## cubic caesium cadmium chloride, +4.5% (001) biaxial strain, out-of-plane dimension fixed
PBEsol+D3 results
total energy per atom referenced to zero strain: 26.18 meV per atom
mean in-plane stress σ∥ (positive = tensile): 3.223 GPa

## Cu2 Lu2 S3 Se3 Sr2 (Cm), uniaxial strain ε = -1.5% along [010]
r²SCAN results
total energy per atom referenced to zero strain: 1.930 meV per atom
σ (uniaxial, tension positive): -1.845 GPa

## Cu3Mo13 (Amm2), +1.5% shear strain between [100] and [001]
EAM (force field) results
total energy per atom referenced to zero strain: 1.084 meV per atom
shear stress τ: 1.516 GPa

## Ba1 Br1 Cl1 H1 (Pm), +0.5% biaxial strain parallel to (001)
WC results
total energy per atom referenced to zero strain: 0.390 meV per atom
mean in-plane stress σ∥ (positive = tensile): 0.103 GPa

## hematite (iron sesquioxide), under +1.12% shear between [11-20] and [0001]
PBEsol results
remark: doubtful
total energy per atom referenced to zero strain: 0.301 meV per atom
shear stress τ: 1.350 GPa

## Fe5 Ga1 Ge1 Mn1 (Amm2), uniaxial strain ε = +1% along [010]
HSE06 results
remark: doubtful
total energy per atom referenced to zero strain: 0.926 meV per atom
σ (uniaxial, tension positive): 1.935 GPa

## D019 WIr3 (P63/mmc), +1.6% (11-20) biaxial strain, out-of-plane dimension fixed
MACE-MPA-0 (machine-learned potential) results
total energy per atom referenced to zero strain: 22.31 meV per atom
mean in-plane stress σ∥ (positive = tensile): 14.47 GPa

## Au1 Br2 Cl1 K2 Rb2 (P2/m), +3.6% (001) biaxial strain, out-of-plane dimension fixed
PET-OMAD-S (machine-learned potential) results
total energy per atom referenced to zero strain: 8.302 meV per atom
mean in-plane stress σ∥ (positive = tensile): 0.950 GPa

## As3 Ga1 In3 Sb1 (Pm), [001] axis strained by +1.5%, remaining dimensions unchanged
PBEsol results
total energy per atom referenced to zero strain: 1.891 meV per atom
σ (uniaxial, tension positive): 1.412 GPa

## Ga1 In2 N4 Sc1 (C2/m), +1.5% biaxial strain parallel to (010)
r²SCAN results
total energy per atom referenced to zero strain: 6.429 meV per atom
mean in-plane stress σ∥ (positive = tensile): 5.788 GPa

## half-Heusler TiPtGe, uniaxial strain ε = +2% along [001]
LDA results
total energy per atom referenced to zero strain: 2.416 meV per atom
σ (uniaxial, tension positive): 2.285 GPa

## BaMgF4 (Cmcm), +1% uniaxial strain along [010]
PBEsol results
total energy per atom referenced to zero strain: 0.083 meV per atom
σ (uniaxial, tension positive): 0.625 GPa

## O8 Sc4 Ti1 (C2/m), +1.5% (010) biaxial strain, out-of-plane dimension fixed
r²SCAN results
total energy per atom referenced to zero strain: 5.094 meV per atom
mean in-plane stress σ∥ (positive = tensile): 4.351 GPa

## NbAs (I41md), -2.25% uniaxial strain along [110]
HSE06 results
total energy per atom referenced to zero strain: 10.35 meV per atom
σ (uniaxial, tension positive): -8.701 GPa

## In3 Pd2 (P-3m1), -1.6% biaxial strain parallel to (0001)
SCAN results
remark: doubtful: the k-mesh, or the interpolation on it, may be too coarse
total energy per atom referenced to zero strain: 7.531 meV per atom
mean in-plane stress σ∥ (positive = tensile): -3.703 GPa

## Ba1 La1 Mn2 S5 (P4/mmm), +1.5% biaxial strain parallel to (001)
PBEsol results
remark: doubtful
total energy per atom referenced to zero strain: 4.510 meV per atom